Formula  Space group  Method  Result
BiTeSe  P-1  r2SCAN+rVV10  volume of the conventional unit cell 194.5 Å³; number of atoms in the cell 6
KTlH2Br4  I422  MS1  volume of the conventional unit cell 467.8 Å³; number of formula units Z 2; volume per atom 29.24 Å³
SnAgNi2  F-43m  PBE  volume of the unit cell 242.1 Å³; number of atoms in the cell 16
WGeAs  C2/m  PBEsol  unit cell volume 198.8 Å³; number of formula units Z 4; volume per atom 16.57 Å³
GaInBa2O5  Cm  SG4  volume of the conventional unit cell (Z = 2) 285.8 Å³
Pd3Ni2Ba  P6/mmm  r2SCAN  conventional cell volume (6 atoms) 106.6 Å³
WSb2Se5  P21/c  r2SCAN+rVV10  volume of the conventional unit cell (Z = 8) 1629 Å³
Mg3Cd  P63/mmc  PET-MAD-S 1.6 (machine-learned potential)  unit cell volume 171.5 Å³; number of formula units Z 2
GaIn3BNP4  Cm  PET-MAD-S 1.6 (machine-learned potential)  unit-cell volume 382.4 Å³; number of atoms in the cell 20; volume per atom 19.12 Å³
Ac5BaSb2Te3S  P4/mmm  r2SCAN+rVV10  cell volume 443.3 Å³; number of atoms in the cell 12
AlRe3  Cmcm  r2SCAN  volume of the conventional unit cell (16 atoms) 234.7 Å³
InLiO2  P41212  SevenNet-0+D3(BJ) (machine-learned potential)  unit cell volume 216.7 Å³; number of formula units Z 4
CrB-type YGe  -  r2SCAN  unit cell volume 181.8 Å³; number of formula units Z 4
UNa2Cl6  P42/mnm  r2SCAN+U  unit cell volume 516.4 Å³; number of atoms in the cell 18; volume per atom 28.69 Å³
Co2Zr3Si7  Cmmm  PBE  unit-cell volume 361.0 Å³; number of atoms in the cell 24
ζ′-SnAu5  -  LDA  unit cell volume (hexagonal axes, 18 atoms) 313.4 Å³